crystal	space group	functional	result
Y2CuTiS5	Cmc21	r2SCAN shifted to the HSE06 gap	refractive index at 589 nm (along a) 3.46; refractive index at 589 nm (along b) 3.55; refractive index at 589 nm (along c) 3.39
PdNiS2	P-4m2	DFT-r2SCAN	states at the Fermi level per eV per atom of its element (Ni 3d) 0.31; states at the Fermi level per eV per atom of its element (Pd 4d) 0.077; states at the Fermi level per eV per atom of its element (S 3p) 0.030